DFT results

compound  symmetry  functional  convex hull distance ΔE_hull [meV atom⁻¹]  cohesive energy (E_coh) [eV/atom]  ρ_calc [g/cm3]
CBr3F  Pnma  r2SCAN+rVV10  198  2.92  3.56